compound	space group	system	functional	remark	result
FrPd2S3	#166	-	r²SCAN+rVV10	-	mean Bader basin volume (Fr) 40.4 Å³; mean Bader basin volume (Pd) 17.0 Å³; mean Bader basin volume (S) 25.3 Å³
LaVMnB6	#44	double counting: fixed, bands: r2scan, kelvin: 600	r²SCAN+DMFT at 600 K with a fixed double counting	-	magnetic ions' share of the states at the poorer edge of the gap by DMFT, taken as 0 if there is no gap or a wide band sets it 0.00 %
FePdSe4	C2/m	spins up-up-down	DFT (LDA)	doubtful	energy relative to the parallel start 18.60 meV per Fe atom
Fe3Pd4Al8	Pm-3m	-	DFT (r2SCAN)	-	largest atomic moment 2.16 μB; magnetisation 0.07 T; size of the spin polarisation at Fermi level 12 %; lead of parallel spins over the best other order -112 meV per magnetic atom